Calculated properties

At the r²SCAN level, BaMg2As2O8 (R-3) (at 3 GPa) shows a lowest optical phonon at the zone centre (negative if imaginary) of 96.68 cm⁻¹, a mean electronic relative permittivity of 3.062, a long-wavelength refractive index (mean over directions) of 1.750 and a birefringence (extraordinary less ordinary index) of -0.019.